Formula & Space group & System & Method & Result \\
\hline
CeNbO4 & C2/c & - & r2SCAN meta-GGA & density 6.03 g/cm³; energy above competing phases -74 meV/atom; cohesive energy 7.01 eV/atom \\
PbMgDy & I4/mmm & - & PET-OMat & rise of pressure for each kelvin at fixed volume and 300 K by a learned potential 2.23 MPa/K \\
K$_4$OBr$_2$ & I4/mmm & - & r2SCAN+rVV10 & density 2.60 g/cm³; energy above competing phases 2 meV/atom; cohesive energy 3.01 eV/atom \\
TaPtKTe$_3$ & C2/m & spin-restricted & r2SCAN meta-GGA & volume 29.3 Å³ per atom \\